Computed values

Nb₄TiSe₈Te₂ (space group P3m1, trigonal) | rev-vdW-DF2 | unit-cell volume (15 atoms): 337.7 Å³ | volume per atom: 22.51 Å³
MgZrZn2 (space group Fm-3m) | PET-MAD-S 1.6 (machine-learned potential) | unit cell volume: 277.5 Å³ | number of formula units Z: 4
1T-tin(IV) selenide | rVV10 | volume of the unit cell: 81.05 Å³ | number of atoms in the cell: 3
Ca₂Pt₂Zn (space group Immm, orthorhombic) | vdW-DF3-opt2 | conventional cell volume (10 atoms): 206.2 Å³
Mg3ZnO4 (space group P4/mmm) | PBE+D3 | conventional cell volume: 76.13 Å³ | number of atoms in the cell: 8
Sc₂RuNi (space group P4/mmm, tetragonal) | r2SCAN | unit-cell volume: 63.82 Å³ | number of atoms in the cell: 4
NaVSi₂O₆ (space group C2/c, monoclinic) | PBEsol, at 300 K with vibrations, on the crystal relaxed again in that | cell volume (Z = 4): 430.4 Å³
KBa₃₁Ti₇VN₃₂ (space group P1, triclinic) | r2SCANh | unit-cell volume (72 atoms): 1514 Å³ | volume per atom: 21.03 Å³
2H-copper indium oxide | r2SCAN | conventional cell volume: 110.0 Å³ | number of formula units Z: 2
Ba3SrCuO5 (space group Imm2) | r2SCAN | unit-cell volume (Z = 2): 360.0 Å³ | volume per atom: 18.00 Å³
Sr₂IrPtCN (space group F222, orthorhombic) | r2SCAN | unit-cell volume (48 atoms): 923.9 Å³
TiMoSi₄ (space group F222, orthorhombic) | PET-OMat-S (machine-learned potential) | conventional cell volume: 331.4 Å³ | number of atoms in the cell: 24
TaRuSb (space group F-43m) | LAK | volume of the unit cell: 241.0 Å³ | number of formula units Z: 4 | volume per atom: 20.09 Å³
Al3PSb2 (space group P3m1) | PBEsol | unit cell volume (6 atoms): 156.4 Å³
Sr₂MnZnO₂S₂ (space group Cm, monoclinic) | HSE06 | unit cell volume: 315.4 Å³ | number of atoms in the cell: 16
L12 PtCu₃ | PBEsol | volume of the conventional unit cell: 49.21 Å³ | number of formula units Z: 1